Within r2SCAN, Sc3NiGe2 (Pnma) is found to have a states at the Fermi level of 0.51 per eV per atom. Within r2SCAN, Mg4RhPd (P4/mmm) is found to have a states at the Fermi level of 0.32 per eV per atom. Within r2SCAN, tetragonal Pd5Zn2Al (I4/mmm, no. 139) is found to have a states at the Fermi level of 0.30 per eV per atom. monoclinic VFe2Ni6 (C2/m, no. 12) was studied in r2SCAN, where its states at the Fermi level equals 0.76 per eV per atom. Within r2SCAN, monoclinic La4CoRu (P21/c, no. 14) is found to have a states at the Fermi level of 0.65 per eV per atom. cubic antiperovskite Ca3SnN was studied in r2SCAN, where its states at the Fermi level equals 0.60 per eV per atom. trigonal LaMg3Al8 (P3m1, no. 156) was studied in r2SCAN, where its states at the Fermi level equals 0.34 per eV per atom. rhombohedral TaSb3S8 (R-3m, no. 166) was studied in r2SCAN+rVV10, where its states at the Fermi level equals 0.37 per eV per atom.